## Ti(0001) (P6₃/mmc) deposited on Mg₄Nb₂O₉(0001) (P3̄c1)
r2SCAN+rVV10 results
remark: this method failed a lab check: work of separation
ideal work of separation: 2.73 J/m2

## Na(110) (Im3̄m) deposited on WN(101̄0) (P6̄m2)
r2SCAN+rVV10 results
ideal work of separation: 1.32 J/m2
closest atomic contact across the interface: 2.30 Å
contact potential difference Φ(Na) − Φ(WN): -2.12 eV

## Na(100) (Im3̄m) deposited on Ni₃P(110) (I4̄)
r2SCAN+rVV10 results
ideal work of separation: 1.36 J/m2
closest atomic contact across the interface: 2.77 Å
contact potential difference Φ(Na) − Φ(Ni₃P): -2.22 eV

## Im-3m Ta(100) on Fm-3m MgO(100)
r2SCAN+rVV10 results
remark: this method failed a lab check: work of separation
ideal work of separation: 0.907 J/m2